hybrid DFT (HSE06) run on ZrSiO4 (space group I41/amd), P on Si's site next to a vacancy of Si (remark: the host may rearrange around P_Si–v_Si(+3); P_Si–v_Si(+3) has rearranged away from the named sites; the host may rearrange around P_Si–v_Si(+2); P_Si–v_Si can rearrange into a lower defect; a lower state of P_Si–v_Si(+2) may be missing; a lower state of P_Si–v_Si(+3) may be missing) finished: transition level ε(3+/2+) measured from the VBM = 0.70 eV, transition level ε(3+/2+) measured down from the CBM = 5.75 eV
r²SCAN with HSE06 band edges run on orthorhombic ordered Ba0.25Sr0.75O (space group Cmmm, #65), Sr_i center (remark: further charges may be stable) finished: transition level ε(2+/1+) measured from the VBM = 3.69 eV